Compound, Space group, System, Theory, Remark, Result, experiment
WNi6Pt5, Immm, -, DFT (r2SCAN), -, calculated band gap 0.00 eV, -
ferroelectric strontium bismuth niobium oxide, -, substitutional Li impurity at the Sr site (Li_Sr), DD-RSH-CAM, -, (0/+1) thermodynamic transition level above the valence band edge 1.29 eV; (0/+1) thermodynamic transition level below the conduction band edge 3.04 eV; (−1/0) thermodynamic transition level above the valence band edge 1.46 eV; (−1/0) thermodynamic transition level below the conduction band edge 2.87 eV, -
LaCoRuSi2, I-4m2, -, DFT (r2SCAN), -, principal EFG component Vzz at the Si site 3.03 ×10²¹ V/m²; EFG asymmetry parameter η at the Si site 0.67, -
NiCr2GeO6, R3, -, r2SCAN+U, -, largest atomic magnetic moment 2.50 μB; magnetization 0.48 T; FM stabilisation energy against the most favourable competing order -22 meV per magnetic atom, -
LuZrHgIn5, P4/mmm, (113)-oriented surface, DFT (r2SCAN), -, surface energy σ 0.76 J/m², -
Ag2NiSn, P4/mmm, -, DFT (PBEsol), -, "mass density 10.11 g cm⁻³; average nearest-neighbour interatomic distance 2.745 Å; length of lattice vector a 3.881 Å; c 4.288 Å; ⟨dNN⟩ (Ag site, 12-fold coordination) 2.843 Å", -
rhombohedral scandium(III) fluoride, R-3c, -, DFT (r2SCAN), -, lattice vibrational free energy at 50 K 51 meV/atom; lattice vibrational free energy at 100 K 49 meV/atom; lattice vibrational free energy at 200 K 36 meV/atom; lattice vibrational free energy at 298 K 14 meV/atom; lattice vibrational free energy at 600 K -91 meV/atom; lattice vibrational free energy at 1000 K -288 meV/atom, -
NbCoGa, P-62m, -, DFT (r2SCAN), -, elastic stiffness constant C11 318 GPa; elastic stiffness constant C12 124 GPa; elastic stiffness constant C13 143 GPa; elastic stiffness constant C33 270 GPa; elastic stiffness constant C44 123 GPa, -
Te2Se, P63mc, -, r2SCAN+rVV10, -, heat of formation 0.04 eV per atom, -
Sc6BiSb2Se3, C2/m, -, DFT (r2SCAN), -, elastic stiffness constant C44 70.1 GPa; elastic stiffness constant C55 38.2 GPa; elastic stiffness constant C66 37.7 GPa; elastic stiffness constant C15 13.9 GPa; elastic stiffness constant C25 -10.9 GPa; elastic stiffness constant C35 -8.7 GPa, -
CrAl4, Im-3m, -, DFT (r2SCAN), doubtful: the gap is so narrow that the bands may be crossed or inverted, calculated minimum direct band gap 0.136 eV, -
Ta3CoAl2C, Fd-3m, -, DFT (r2SCAN), -, principal EFG component Vzz at the C site -0.45 ×10²¹ V/m²; EFG asymmetry parameter η at the C site 0.00, -
HfMoVS6, P312, -, r2SCAN+D3(BJ), -, "mass density 4.934 g cm⁻³; average nearest-neighbour interatomic distance 2.419 Å; length of lattice vector a 5.933 Å; c 5.715 Å; ⟨dNN⟩ (Mo site, 6-fold coordination) 2.435 Å", -
Ba2CuWO6, I4/mmm, at 600 K, DFT (r2SCAN), -, median phonon MFP for thermal transport 7.2 nm; median speed of heat-carrying phonons 2.6 km s⁻¹; thermal-conductivity-weighted median phonon lifetime 3.0 ps, -
CaNbNO2, I4/mcm, -, DFT (PBEsol), -, calculated band gap 0.53 eV, "CaNbNO2 (perovskite, Pnma): band gap = 2.0 eV"
PdZrF6, Fm-3m, -, DFT (r2SCAN), -, largest sphere-integrated spin magnetisation 1.48 μB, -
CoRhAsO6, P-31c, at 600 K, r2SCAN+U, -, κph ∥ a 8.0 W/(m·K); lattice thermal conductivity κl in the b direction 8.0 W/(m·K); c-axis lattice thermal conductivity 4.0 W/(m·K), -
pyrochlore Lu2Mn2O7, -, -, r2SCAN+U, -, average volume per atom 10.7 Å³ per atom, -
amorphous In10Te90, -, -, r2SCAN+rVV10, -, ρ 5.774 g cm⁻³; Young modulus 20.740 GPa; mean coordination number (MCN) 2.630; bond length (mean) 2.875 Å, -
ordered Mg0.25Zn0.75O, Pmn21, Zn self-interstitial (Zn_i), r2SCAN with HSE06 band edges, further charges may be stable, (+1/+2) thermodynamic transition level above the valence band edge 2.97 eV; (+1/+2) thermodynamic transition level below the conduction band edge 0.23 eV; (0/+1) thermodynamic transition level above the valence band edge 3.15 eV; (0/+1) thermodynamic transition level below the conduction band edge 0.06 eV, -
BiMnCl6, C2, -, r2SCAN+U+rVV10, -, principal EFG component Vzz at the Bi site 7.51 ×10²¹ V/m²; EFG asymmetry parameter η at the Bi site 0.01; size of the Bi NMR quadrupolar coupling CQ 76.7 MHz; highest zero-field quadrupole resonance frequency of the Bi nuclei 12.8 MHz; principal EFG component Vzz at the Mn site 4.71 ×10²¹ V/m²; EFG asymmetry parameter η at the Mn site 0.01, -
La5AlTe4, I4/m, -, r2SCAN+rVV10, -, compression modulus 56 GPa, -
YMg2Ga2, I4/mmm, -, DFT (r2SCAN), -, average volume per atom 21.1 Å³ per atom, -
Hf2GePtS8, C2/m, on the lattice of Hf2SnPtS8, DFT (PBEsol), -, calculated minimum direct band gap 0.473 eV, -
calcium hexafluorophosphate, P-4m2, -, r2SCAN+rVV10, -, minimum P–F interatomic distance 1.55 Å; minimum Ca–F interatomic distance 2.51 Å, -
FeRh5Ga2, I4/mmm, -, DFT (r2SCAN), -, compression modulus 225 GPa, -
B(10-11) grown on Al4CO4(110), -, -, r2SCAN+rVV10, -, shortest interatomic distance across the interface 1.42 Å, -
LiGeNO, Pmmn, -, GW (G0W0 from HSE06), -, calculated band gap 4.10 eV, -
La2MgPtO6, R-3, -, hybrid DFT (HSE06), -, calculated lowest direct bandgap 4.00 eV; calculated fundamental gap including spin–orbit effects 3.99 eV; calculated smallest same-k valence-to-conduction gap with SOC 3.99 eV, -
Ca13Pd2, P-1, -, DFT (r2SCAN), -, partial DOS of Ca 3d states at EF per eV and Ca atom 0.70; partial DOS of Pd 4d states at EF per eV and Pd atom 0.034, -
BaHf2N3, P-3m1, -, DFT (r2SCAN), -, net spin moment 0.00 μB per atom, -
dipotassium manganate, Pnma, -, r2SCAN+U, -, modulus of rigidity 13.9 GPa; Young modulus 36.2 GPa; lateral contraction ratio ν 0.31; mass density 2.86 g cm⁻³; B 30.7 GPa; universal elastic anisotropy (AU) 1.1, density = 2.8 g/cm³ (296 K)